First-principles data

formula  space group  case  method  result  expt.
Ta3HfN6  P21/m  -  DFT-r2SCAN  imaginary part of the interband dielectric function at 0.5 eV 20; imaginary part of the interband dielectric function at 0.75 eV 13; imaginary part of the interband dielectric function at 1 eV 7.9; imaginary part of the interband dielectric function at 1.25 eV 7.6; imaginary part of the interband dielectric function at 1.5 eV 5.5; imaginary part of the interband dielectric function at 2 eV 3.6  -
PtV2S4Se2  C2/m  -  rVV10  lowest zone-center optical phonon frequency (negative if imaginary) 70.75 cm-1  -
Cd2GeTe4  I-4  -  DFT-r2SCAN  heat of formation -0.34 eV per atom  -
CrB-type AlZr  -  -  DFT-r2SCAN  T_c assuming an effective Coulomb repulsion μ* of 0.10 1.2 K; T_c assuming an effective Coulomb repulsion μ* of 0.16 0.24 K  -
BiMg2K3O6  C2/m  -  DFT-PBEsol  lowest zone-center optical phonon frequency (negative if imaginary) 111.1 cm-1  -
GaCuPdRh  F-43m  -  DFT-r2SCAN  mean atoms-in-molecules (AIM) charge on Rh -0.46 e; mean atoms-in-molecules (AIM) charge on Pd -0.41 e; mean atoms-in-molecules (AIM) charge on Cu 0.23 e; mean atoms-in-molecules (AIM) charge on Ga 0.65 e  -
YTlTeSe  P63mc  -  r2SCAN+rVV10  mean atomic volume 31.4 Å³ per atom  -
ordered Ge0.75Si0.25O2  P3221  -  DFT-r2SCAN  largest squared electromechanical coupling factor for thickness-shear vibration 5.2 %; largest effective transverse piezoelectric coefficient of a clamped film 0.38 C/m2; energy harvesting figure of merit in the optimum orientation 2.9 GPa  -
Pt12Mn3Zr  P4/mmm  -  r2SCAN + spin-orbit coupling  MAE per unit volume -0.42 MJ/m³; E_MCA -0.21 meV per magnetic atom; spin magnetization 0.66 T  -
Ni2MgO4  P-1  -  r2SCAN+U  total magnetic moment per atom 0.00 Bohr magnetons per atom  -
SrCaAu2  P4/mmm  -  DFT-r2SCAN  absorption cross section per unit volume of a small sphere in water from 400 to 700 nm 35 μm²/μm³; absorption cross section per unit volume of a small sphere in water from 700 to 1350 nm 7.5 μm²/μm³  -
ordered Na0.5Li0.5ZnF3  C2/c  -  DFT-HSE06  theoretical energy gap 6.69 eV  -
Pd3CdTe4  C2/m  -  r2SCAN+rVV10  mean atomic volume 22.9 Å³ per atom  -
MnBi2CeO6  R3  -  r2SCAN+U  VB effective density of states at 300 K 4.6e+20 cm^-3; energy separation to the next valence band of the same spin 0.00 eV; energy offset to the valence-band maximum of the other spin channel 0.87 eV  -
NiBaGe2  Cmcm  -  SevenNet-l3i5 (machine-learned potential)  mean atomic volume 22.2 Å³ per atom  -
CoFe2  Cmmm  -  DFT-r2SCAN  square root of the per-axis mean-square displacement (MSD) of Fe at 298 K 0.060 Å; square root of the per-axis mean-square displacement (MSD) of Co at 298 K 0.059 Å  -
Z-phase CrNbN  -  -  mBEEF  D(E) averaged from about 0.2 eV below to about 0.2 eV above E_F 0.380 states/eV per atom  -
GaFeO3  P63/mmc  all spins aligned parallel  DFT-HSE06  maximum site-projected spin moment 4.257 Bohr magnetons  GaFeO3 (Pc2_1n, Pna21): ordered moment = 4.5 μB (for Fe, Fe2 site)
ZnHf2Si2  C2/m  -  DFT-r2SCAN  absorption cross section per unit volume of a small sphere in water from 400 to 700 nm 12 μm²/μm³; absorption cross section per unit volume of a small sphere in water from 700 to 1350 nm 4.7 μm²/μm³  -
PdAuAgIn  I-4m2  -3.6% biaxial strain in the (100) plane  HISS  D(E) averaged from about 0.2 eV below to about 0.2 eV above E_F 0.261 states/eV per atom; avg. Fermi velocity v_F 13.62 10⁵ m/s; total energy per atom referenced to zero strain 19.65 meV per atom; ⟨σ_∥⟩ (tension positive) -6.032 GPa  -
Pd5Hf  C2/m  -  DFT-r2SCAN  ħω_p 4.32 eV; Fermi-surface rms average of v_F 5.70 ×10⁵ m/s; figure of merit ρ_0λ 16.4 ×10⁻¹⁶ Ω m²; minimum plasma energy ħω_p 3.64 eV; maximum plasma energy ħω_p 5.07 eV; product of resistivity and electron mean free path along the most favourable axis 12.5 ×10⁻¹⁶ Ω m²  -
Al11O15N  P1  holes  HSE06 + spin-orbit coupling  absolute Seebeck coefficient S(T = 900 K) at doping level N = 1e+18 cm⁻³ 784 uV/K; absolute Seebeck coefficient S(T = 900 K) at doping level N = 1e+19 cm⁻³ 585 uV/K; absolute Seebeck coefficient S(T = 900 K) at doping level N = 1e+20 cm⁻³ 387 uV/K; absolute Seebeck coefficient S(T = 900 K) at doping level N = 1e+21 cm⁻³ 189 uV/K  -
CeLiCsSe3  P21/m  -  r2SCAN + spin-orbit coupling  SOC-induced valence-band spin splitting 0.00 meV; α (VB spin splitting) 0.00 eV Å; spin-orbit-induced spin splitting in the conduction band 0.00 meV; spin-splitting coefficient α_CB 0.00 eV Å  -
Co24Fe7As  Pm-3m  -  DFT-r2SCAN  total magnetic moment per atom 1.94 Bohr magnetons per atom  -
Zn2LaPN4  I-42m  -  DFT-r2SCAN  largest longitudinal piezoelectric stress constant 0.45 C/m2; maximum longitudinal piezoelectric strain coefficient 2.3 pC/N; maximum shear piezoelectric coefficient d 7.1 pC/N; magnitude of d_h 0.0 pC/N; effective g_33 along the optimum direction 15.2 mV m/N; max. thickness-mode k² 0.5 %  -
Ir4CuAl5  P4/mmm  (101) surface, 8.8 Å film  DFT-r2SCAN  D(E) averaged from about 0.2 eV below to about 0.2 eV above E_F 0.421 states/eV per atom  -
C7H5FeNO5  P21/c  -  DFT-HSE06  theoretical lowest direct bandgap 1.54 eV  -
NaLiWF6  C2/c  -  r2SCAN+U shifted to the HSE06 gap  refractive index (589 nm, 24° from c) 1.51; real part of the refractive index at 589 nm with the electric field 25° off the a axis 1.54; index of refraction at 589 nm for light polarized almost perpendicular to the ac-plane 1.54  -
Co2CaSiC  Cmcm  -  DFT-r2SCAN  shortest Co–C distance 1.72 Å; shortest Co–Si distance 2.33 Å; shortest Ca–C distance 2.57 Å  -
YLaRbKTe4  P2/m  -  TASK  hole effective mass (harmonic mean over directions) 0.524 mₑ  -
CsCl-type RuSi  Pm-3m  -2.4% uniaxial strain along [111]  DFT-HSE06  lowest zone-center optical phonon frequency (negative if imaginary) 203.7 cm-1  -
Pd2CuNiIn4Bi2  P3m1  1 + 1 superlattice  MACE-MPA-0 (machine-learned potential)  bulk modulus 69 GPa  -